{"formula": "Na₃In(PO₄)₂", "sg": "C2/m", "xc": "HSE06", "computed smallest direct gap [eV]": 5.68, "computed energy gap including spin-orbit interaction [eV]": 5.37}
{"formula": "Ag2Ga2SeS3", "sg": "C2", "case": "Se vacancy, in the growth that favours it most", "xc": "r2SCAN with HSE06 band edges", "energy of defect formation with the Fermi level at the gap centre [eV]": 1.81}